[HSE06 with spin–orbit coupling] BaSrTa2O7 [Immm], free carriers (electrons): Seebeck coefficient α for a doping density of 1e+18/cm³ at 300 K = -479 μV/K, Seebeck coefficient α for a doping density of 1e+19/cm³ at 300 K = -281 μV/K, Seebeck coefficient α for a doping density of 1e+20/cm³ at 300 K = -100 μV/K, Seebeck coefficient α for a doping density of 1e+21/cm³ at 300 K = -20 μV/K
[r²SCAN with spin–orbit coupling] benitoite-type BaTiSi3O9, hole carriers: Seebeck coefficient α for a doping density of 1e+18/cm³ at 300 K = 696 μV/K, Seebeck coefficient α for a doping density of 1e+19/cm³ at 300 K = 498 μV/K, Seebeck coefficient α for a doping density of 1e+20/cm³ at 300 K = 299 μV/K, Seebeck coefficient α for a doping density of 1e+21/cm³ at 300 K = 108 μV/K
[r²SCAN with spin–orbit coupling] CaNbO4 [P-1], hole carriers (remark: The holes are so heavy that they may hop rather than move in bands, which the calculation assumes): Seebeck coefficient α for a doping density of 1e+18/cm³ at 300 K = 770 μV/K, Seebeck coefficient α for a doping density of 1e+19/cm³ at 300 K = 571 μV/K, Seebeck coefficient α for a doping density of 1e+20/cm³ at 300 K = 373 μV/K, Seebeck coefficient α for a doping density of 1e+21/cm³ at 300 K = 172 μV/K
[r²SCAN with spin–orbit coupling] Ba2MgSeO6 [Fm-3m], free carriers (electrons): Seebeck coefficient α for a doping density of 1e+18/cm³ at 300 K = -355 μV/K, Seebeck coefficient α for a doping density of 1e+19/cm³ at 300 K = -170 μV/K, Seebeck coefficient α for a doping density of 1e+20/cm³ at 300 K = -50 μV/K
[HSE06 with spin–orbit coupling] Pb9TiO11 [P4], hole carriers: Seebeck coefficient α for a doping density of 1e+18/cm³ at 300 K = 614 μV/K, Seebeck coefficient α for a doping density of 1e+19/cm³ at 300 K = 416 μV/K, Seebeck coefficient α for a doping density of 1e+20/cm³ at 300 K = 223 μV/K, Seebeck coefficient α for a doping density of 1e+21/cm³ at 300 K = 57 μV/K
[HSE06 with spin–orbit coupling] Na2AuBi [Cmcm], free carriers (electrons): Seebeck coefficient α for a doping density of 1e+18/cm³ at 300 K = -422 μV/K, Seebeck coefficient α for a doping density of 1e+19/cm³ at 300 K = -228 μV/K, Seebeck coefficient α for a doping density of 1e+20/cm³ at 300 K = -72 μV/K, Seebeck coefficient α for a doping density of 1e+21/cm³ at 300 K = -29 μV/K
[r²SCAN with spin–orbit coupling] ScF3 [Pm-3m], hole carriers: Seebeck coefficient α for a doping density of 1e+18/cm³ at 300 K = 823 μV/K, Seebeck coefficient α for a doping density of 1e+19/cm³ at 300 K = 624 μV/K, Seebeck coefficient α for a doping density of 1e+20/cm³ at 300 K = 427 μV/K, Seebeck coefficient α for a doping density of 1e+21/cm³ at 300 K = 232 μV/K
[HSE06 with spin–orbit coupling] YCuPb [P6_3mc], free carriers (electrons): Seebeck coefficient α for a doping density of 1e+18/cm³ at 300 K = -15 μV/K, Seebeck coefficient α for a doping density of 1e+19/cm³ at 300 K = -15 μV/K, Seebeck coefficient α for a doping density of 1e+20/cm³ at 300 K = -15 μV/K, Seebeck coefficient α for a doping density of 1e+21/cm³ at 300 K = -14 μV/K